Computed values

compound; space group; method; result
La2 Mg1 Sn1; P4/mmm, no. 123; r2SCAN; "unit-cell volume 121.9 Å³; number of formula units Z 1"
Ag2 F8 Sb1; C2/m, no. 12; rev-vdW-DF2; conventional cell volume (22 atoms) 327.1 Å³
Co4HfNbSi4; Cmmm; r2SCAN-L; unit cell volume (Z = 2) 257.9 Å³
Ba2SnS3; P-3m1; PBEsol; "unit cell volume 174.9 Å³; number of atoms in the cell 6"